Calculations on α-HgI2 [P42/nmc] with HSE06 + spin-orbit coupling yield an intrinsic thermopower at 900 K of -672 μV K⁻¹. With r2SCAN + spin-orbit coupling, we obtain for BaTe3 [P-421m] (remark: The undoped crystal's own electrons and holes change the coefficient by 10 μV/K or more up to 10¹⁹ per cm³ at 900 K, and the second set's often at heavier doping and lower temperature too. Those values hang on the gap, and on giving electrons and holes the same relaxation time. r2SCAN usually makes a gap too narrow. HSE06 gives these bands a gap of 1.38 eV) an intrinsic thermopower at 600 K of -306 μV K⁻¹ and an intrinsic thermopower at 900 K of -217 μV K⁻¹. Calculations on In3AgP2Te2 [P-4m2] with r2SCAN + spin-orbit coupling (remark: The undoped crystal's own electrons and holes change the coefficient by 10 μV/K or more up to 10¹⁹ per cm³ at 600 K and up to 10²⁰ at 900 K, and the second set's often at heavier doping and lower temperature too. Those values, of which some even have their sign reversed, hang on the gap, and on giving electrons and holes the same relaxation time. r2SCAN usually makes a gap too narrow. HSE06 gives these bands a gap of 0.60 eV) yield an intrinsic thermopower at 300 K of -308 μV K⁻¹, an intrinsic thermopower at 600 K of -162 μV K⁻¹ and an intrinsic thermopower at 900 K of -111 μV K⁻¹. Calculations on LiLaGe2 [Pnma] with r2SCAN + spin-orbit coupling (remark: The undoped crystal's own electrons and holes change the coefficient by 10 μV/K or more up to 10²¹ per cm³ at 300 K, up to 10²¹ at 600 K and up to 10²¹ at 900 K, and the second set's often at heavier doping and lower temperature too. Those values, of which some even have their sign reversed, hang on the overlap, and on giving electrons and holes the same relaxation time. r2SCAN can close a real gap. HSE06 gives these bands no gap) yield a Seebeck coefficient along c at zero doping and T = 300 K of 6 μV K⁻¹, a Seebeck coefficient along c at zero doping and T = 600 K of 8 μV K⁻¹ and a Seebeck coefficient along c at zero doping and T = 900 K of 0 μV K⁻¹. Calculations on AuBaTeF [P4/nmm] with r2SCAN + spin-orbit coupling (remark: The undoped crystal's own electrons and holes change the coefficient by 10 μV/K or more up to 10¹⁸ per cm³ at 900 K, and the second set's often at heavier doping and lower temperature too. Those values hang on the gap, and on giving electrons and holes the same relaxation time. r2SCAN usually makes a gap too narrow. HSE06 gives these bands a gap of 1.33 eV) yield an intrinsic thermopower at 600 K of -192 μV K⁻¹ and an intrinsic thermopower at 900 K of -133 μV K⁻¹. With r2SCAN + spin-orbit coupling, we obtain for In2CuAgSe4 [I-4] (remark: The undoped crystal's own electrons and holes change the coefficient by 10 μV/K or more up to 10¹⁸ per cm³ at 300 K, up to 10¹⁹ at 600 K and up to 10²⁰ at 900 K, and the second set's often at heavier doping and lower temperature too. Those values, of which some even have their sign reversed, hang on the gap, and on giving electrons and holes the same relaxation time. r2SCAN usually makes a gap too narrow. HSE06 gives these bands a gap of 0.77 eV) an intrinsic thermopower at 300 K of -167 μV K⁻¹, an intrinsic thermopower at 600 K of -106 μV K⁻¹ and an intrinsic thermopower at 900 K of -86 μV K⁻¹. With r2SCAN + spin-orbit coupling, we obtain for C20H12FeN8Pd [P-1] an intrinsic thermopower at 900 K of 746 μV K⁻¹. With HSE06 + spin-orbit coupling, we obtain for Sb2Se2S [R-3m] an intrinsic thermopower at 300 K of -55 μV K⁻¹ and an intrinsic thermopower at 600 K of -29 μV K⁻¹. Calculations on triclinic NbS3 with r2SCAN + spin-orbit coupling (remark: The undoped crystal's own electrons and holes change the coefficient by 10 μV/K or more up to 10¹⁹ per cm³ at 600 K and up to 10²⁰ at 900 K, and the second set's often at heavier doping and lower temperature too. Those values, of which some even have their sign reversed, hang on the gap, and on giving electrons and holes the same relaxation time. r2SCAN usually makes a gap too narrow. HSE06 gives these bands a gap of 1.09 eV) yield a thermopower S (undoped, best-conducting direction, 300 K) of -830 μV K⁻¹, a thermopower S (undoped, best-conducting direction, 600 K) of -496 μV K⁻¹, a thermopower S (undoped, best-conducting direction, 900 K) of -392 μV K⁻¹, an intrinsic Seebeck coefficient along the second most conductive axis at 300 K of -253 μV K⁻¹, an intrinsic Seebeck coefficient along the second most conductive axis at 600 K of -162 μV K⁻¹ and an intrinsic Seebeck coefficient along the second most conductive axis at 900 K of -108 μV K⁻¹. With HSE06 + spin-orbit coupling, we obtain for Mo2WSe4S2 [P3m1] an intrinsic S_aa(600 K) of -489 μV K⁻¹ and an intrinsic S_aa(900 K) of -322 μV K⁻¹. Calculations on IrPTe [P213] with r2SCAN + spin-orbit coupling (remark: The undoped crystal's own electrons and holes change the coefficient by 10 μV/K or more up to 10¹⁸ per cm³ at 900 K, and the second set's often at heavier doping and lower temperature too. Those values hang on the gap, and on giving electrons and holes the same relaxation time. r2SCAN usually makes a gap too narrow. HSE06 gives these bands a gap of 1.45 eV) yield an intrinsic thermopower at 600 K of 308 μV K⁻¹ and an intrinsic thermopower at 900 K of 172 μV K⁻¹. With r2SCAN + spin-orbit coupling, we obtain for Sb2S3 [C2/m] (remark: The undoped crystal's own electrons and holes change the coefficient by 10 μV/K or more up to 10¹⁸ per cm³ at 900 K, and the second set's often at heavier doping and lower temperature too. Those values hang on the gap, and on giving electrons and holes the same relaxation time. r2SCAN usually makes a gap too narrow. HSE06 gives these bands a gap of 1.69 eV) a thermopower S (undoped, best-conducting direction, 900 K) of -389 μV K⁻¹, an intrinsic Seebeck coefficient along the second most conductive axis at 900 K of -457 μV K⁻¹ and an undoped Seebeck coefficient along the third-best conducting direction at 900 K of -200 μV K⁻¹. With HSE06 + spin-orbit coupling, we obtain for CaRu2As2 [I4/mmm] an intrinsic thermopower at 300 K of -1 μV K⁻¹, an intrinsic thermopower at 600 K of -2 μV K⁻¹ and an intrinsic thermopower at 900 K of -2 μV K⁻¹. Calculations on AgYBaSe3 [Cmcm] with HSE06 + spin-orbit coupling yield an intrinsic thermopower at 900 K of -148 μV K⁻¹. Calculations on CuGaSe2 [P3m1] with r2SCAN + spin-orbit coupling (remark: The undoped crystal's own electrons and holes change the coefficient by 10 μV/K or more up to 10²⁰ per cm³ at 300 K, up to 10²¹ at 600 K and up to 10²¹ at 900 K, and the second set's often at heavier doping and lower temperature too. Those values, of which some even have their sign reversed, hang on the overlap, and on giving electrons and holes the same relaxation time. r2SCAN can close a real gap. HSE06 gives these bands no gap) yield an intrinsic S_aa(300 K) of -21 μV K⁻¹, an intrinsic S_aa(600 K) of -10 μV K⁻¹, an intrinsic S_aa(900 K) of -18 μV K⁻¹, a Seebeck coefficient along c at zero doping and T = 300 K of -61 μV K⁻¹, a Seebeck coefficient along c at zero doping and T = 600 K of -66 μV K⁻¹ and a Seebeck coefficient along c at zero doping and T = 900 K of -70 μV K⁻¹. Calculations on AgSrSF [P4/nmm] with r2SCAN + spin-orbit coupling yield an intrinsic thermopower at 900 K of -504 μV K⁻¹. With r2SCAN + spin-orbit coupling, we obtain for Bi-I (remark: The undoped crystal's own electrons and holes change the coefficient by 10 μV/K or more up to 10¹⁹ per cm³ at 300 K, up to 10²⁰ at 600 K and up to 10²⁰ at 900 K, and the second set's often at heavier doping and lower temperature too. Those values, of which some even have their sign reversed, hang on the overlap, and on giving electrons and holes the same relaxation time. r2SCAN can close a real gap. HSE06 gives these bands no gap) an intrinsic S_aa(300 K) of -67 μV K⁻¹, an intrinsic S_aa(600 K) of -22 μV K⁻¹, an intrinsic S_aa(900 K) of 2 μV K⁻¹, a Seebeck coefficient along c at zero doping and T = 300 K of -108 μV K⁻¹, a Seebeck coefficient along c at zero doping and T = 600 K of -65 μV K⁻¹ and a Seebeck coefficient along c at zero doping and T = 900 K of -52 μV K⁻¹. Calculations on Ga3CuAs2Se2 [P-4m2] with HSE06 + spin-orbit coupling yield an intrinsic S_aa(600 K) of -540 μV K⁻¹, an intrinsic S_aa(900 K) of -361 μV K⁻¹, a Seebeck coefficient along c at zero doping and T = 600 K of -612 μV K⁻¹ and a Seebeck coefficient along c at zero doping and T = 900 K of -436 μV K⁻¹. Calculations on In5SnSb3Te [P1] with r2SCAN + spin-orbit coupling (remark: The undoped crystal's own electrons and holes change the coefficient by 10 μV/K or more up to 10¹⁹ per cm³ at 300 K, up to 10¹⁹ at 600 K and up to 10²⁰ at 900 K, and the second set's often at heavier doping and lower temperature too. Those values, of which some even have their sign reversed, hang on the gap, and on giving electrons and holes the same relaxation time. r2SCAN usually makes a gap too narrow. HSE06 gives these bands a gap of 0.12 eV) yield an undoped Seebeck coefficient along the third-best conducting direction at 300 K of -81 μV K⁻¹, an undoped Seebeck coefficient along the third-best conducting direction at 600 K of -66 μV K⁻¹ and an undoped Seebeck coefficient along the third-best conducting direction at 900 K of -80 μV K⁻¹. Calculations on ordered Sc2Se2.5S0.5 [C2/m] with r2SCAN + spin-orbit coupling (remark: The undoped crystal's own electrons and holes change the coefficient by 10 μV/K or more up to 10²⁰ per cm³ at 300 K, up to 10²⁰ at 600 K and up to 10²¹ at 900 K, and the second set's often at heavier doping and lower temperature too. Those values, of which some even have their sign reversed, hang on the overlap, and on giving electrons and holes the same relaxation time. r2SCAN can close a real gap. HSE06 gives these bands a gap of 0.40 eV) yield a thermopower S (undoped, best-conducting direction, 300 K) of -64 μV K⁻¹, a thermopower S (undoped, best-conducting direction, 600 K) of -54 μV K⁻¹, a thermopower S (undoped, best-conducting direction, 900 K) of -43 μV K⁻¹, an intrinsic Seebeck coefficient along the second most conductive axis at 300 K of -74 μV K⁻¹, an intrinsic Seebeck coefficient along the second most conductive axis at 600 K of -76 μV K⁻¹ and an intrinsic Seebeck coefficient along the second most conductive axis at 900 K of -81 μV K⁻¹. Calculations on BiRbS2 [R-3m] with r2SCAN + spin-orbit coupling (remark: The undoped crystal's own electrons and holes change the coefficient by 10 μV/K or more up to 10¹⁸ per cm³ at 900 K, and the second set's often at heavier doping and lower temperature too. Those values hang on the gap, and on giving electrons and holes the same relaxation time. r2SCAN usually makes a gap too narrow. HSE06 gives these bands a gap of 1.49 eV) yield an intrinsic S_aa(900 K) of -403 μV K⁻¹ and a Seebeck coefficient along c at zero doping and T = 900 K of -173 μV K⁻¹. Calculations on ordered Mg0.2Cd0.8O [I4/m] with HSE06 + spin-orbit coupling yield an intrinsic S_aa(900 K) of -648 μV K⁻¹ and a Seebeck coefficient along c at zero doping and T = 900 K of -292 μV K⁻¹. With HSE06 + spin-orbit coupling, we obtain for BiMgBa2Sb [Cmc21] an intrinsic thermopower at 600 K of -111 μV K⁻¹ and an intrinsic thermopower at 900 K of -101 μV K⁻¹. With HSE06 + spin-orbit coupling, we obtain for BiSnSr2P [P21/m] a thermopower S (undoped, best-conducting direction, 300 K) of -399 μV K⁻¹, a thermopower S (undoped, best-conducting direction, 600 K) of -293 μV K⁻¹, a thermopower S (undoped, best-conducting direction, 900 K) of -236 μV K⁻¹, an intrinsic Seebeck coefficient along the second most conductive axis at 300 K of -498 μV K⁻¹, an intrinsic Seebeck coefficient along the second most conductive axis at 600 K of -294 μV K⁻¹ and an intrinsic Seebeck coefficient along the second most conductive axis at 900 K of -218 μV K⁻¹.